Hg2ThF6 (Ibam) / r2SCAN+rVV10 / formation energy -2.95 eV per atom
NdPt2Si2 (P4/nmm) / DFT (r2SCAN) / density 11.03 g/cm³ / energy above competing phases -89 meV/atom / states at Fermi level 0.46 per eV per atom
AgNbO3 (Pm-3m) / DFT (r2SCAN) / formation energy -2.05 eV per atom
IrPd (P4/mmm) / DFT (PBE) / density of states within about 0.4 eV of the Fermi level 1.365 states/eV per atom / energy of mixing from Pd and Ir in the Fm-3m structure 186.4 meV/atom